Calculations on trigonal Fr3HBr2 [P-3m1] with hybrid DFT (HSE06) yield a volume of the unit cell of 282.0 Å³ and a number of atoms in the cell of 6.
Calculations on Ta2WMoSe8 [Pmm2] with r2SCAN+rVV10 yield a volume of the unit cell of 258.5 Å³ and a number of formula units Z of 1.
Calculations on hexagonal NbNiAs [P-62m] with DFT (LDA) yield a volume of the unit cell of 122.5 Å³ and a number of atoms in the cell of 9.
Calculations on tetragonal Rb2TiCl4Br2 [I4/mmm] with DFT (PBEsol) yield a volume of the unit cell of 514.1 Å³ and a number of atoms in the cell of 18.
Calculations on rhombohedral YTh2Pd2 [R-3] with DFT (r2SCAN) yield a volume of the unit cell (hexagonal axes) of 1163 Å³ and a number of atoms in the cell of 45.
Calculations on RbLiCdO2 [C2/m] with MACE-MPA-0+D3(BJ) (machine-learned potential) yield a volume of the unit cell (Z = 4) of 328.1 Å³.
Calculations on monoclinic NaHF [C2/m] with PET-MAD-S 1.6 (machine-learned potential) yield a volume of the unit cell (Z = 4) of 150.1 Å³ and a volume per atom of 12.51 Å³.
With MACE-MPA-0+D3(BJ) (machine-learned potential), we obtain for BaSnHf2O6 [Pmm2] a volume of the unit cell of 145.9 Å³ and a number of atoms in the cell of 10.
Calculations on monoclinic AlSbTe [Cc] with r2SCANh yield a volume of the unit cell (Z = 8) of 843.1 Å³.
With rSCAN, we obtain for Na2HgO2 [I4/mmm] a volume of the unit cell (10 atoms) of 151.7 Å³.
With PET-OMat-S (machine-learned potential), we obtain for marcasite-type ruthenium diarsenide [Pnnm] a volume of the unit cell of 103.1 Å³, a number of atoms in the cell of 6 and a volume per atom of 17.19 Å³.
With MACE-MPA-0 (machine-learned potential), we obtain for BaAl2TiO6 [R32] a volume of the unit cell (hexagonal axes) of 337.4 Å³ and a number of formula units Z of 3.
Calculations on tetragonal Au3PSe4 [I-42m] with DFT (r2SCAN) yield a volume of the unit cell of 391.8 Å³, a number of atoms in the cell of 16 and a volume per atom of 24.49 Å³.
With DFT (PBEsol), we obtain for Ti2SiGe [P2/m] a volume of the unit cell of 59.27 Å³, a number of formula units Z of 1 and a volume per atom of 14.82 Å³.
With DFT (r2SCAN), we obtain for orthorhombic VMo2C2 [Cmcm] a volume of the unit cell (20 atoms) of 215.6 Å³ and a volume per atom of 10.78 Å³.
With Stillinger-Weber (force field), we obtain for CdHg3SeS2Te [Cm] a volume of the unit cell of 444.7 Å³ and a number of formula units Z of 2.
Calculations on tetragonal Mn2IrCo2CuAl2 [P-4m2] with DFT (r2SCAN) yield a volume of the unit cell (Z = 1) of 101.5 Å³.
With r2SCAN+rVV10, we obtain for trigonal Ta2SiCS4 [P-3m1] a volume of the unit cell (Z = 1) of 134.6 Å³.
Calculations on BaAlGaSe4 [Ama2] with PET-OMat-S (machine-learned potential) yield a volume of the unit cell (28 atoms) of 847.4 Å³.
With DFT (PBEsol), we obtain for orthorhombic Ir2Ni12CuAg [Cmmm] a volume of the unit cell of 363.6 Å³ and a number of formula units Z of 2.
Calculations on cubic PdHg [P2_13] with PET-OMAD-S (machine-learned potential) yield a volume of the unit cell (8 atoms) of 139.8 Å³.
With r2SCAN+U, we obtain for monoclinic Ac3AgCo2O9 [Cc] a volume of the unit cell of 765.6 Å³, a number of formula units Z of 4 and a volume per atom of 12.76 Å³.
With MACE-MPA-0 (machine-learned potential), we obtain for ilmenite-type magnesium metagermanate [R-3] a volume of the unit cell (hexagonal axes) of 302.5 Å³ and a number of formula units Z of 6.
Calculations on monoclinic HfO2 [P21/c] with PET-OMat-S+D3(BJ) (machine-learned potential) yield a volume of the unit cell of 137.8 Å³ and a number of formula units Z of 4.
Calculations on Pb2HfTiO6 [P4/mmm] with DFT (PBEsol) yield a volume of the unit cell of 129.5 Å³ and a number of formula units Z of 1.
With EAM (force field), we obtain for NiAgCu2 [P4/mmm] a volume of the unit cell (4 atoms) of 53.31 Å³.
With r2SCANh, we obtain for tetragonal yttrium tetraboride (YB4) [P4/mbm] a volume of the unit cell of 202.0 Å³ and a number of formula units Z of 4.
Calculations on tetragonal Fr2RbBiH5F [I4mm] with DFT (r2SCAN) yield a volume of the unit cell (20 atoms) of 483.3 Å³ and a volume per atom of 24.17 Å³.
With DFT (PBEsol), we obtain for Hf3Si3N8 [R3] a volume of the unit cell (hexagonal axes) of 484.0 Å³ and a number of formula units Z of 3.
Calculations on CrRu2Ir6 [C2/m] with DFT (PBEsol) yield a volume of the unit cell (18 atoms) of 245.3 Å³.
Calculations on tetragonal FeSn4 [P4/mcc] with N12 yield a volume of the unit cell (Z = 2) of 218.7 Å³.
Calculations on rhombohedral La2ZnPtO6 [R-3] with DFT (r2SCAN) yield a volume of the unit cell (hexagonal axes) of 375.5 Å³ and a number of atoms in the cell of 30.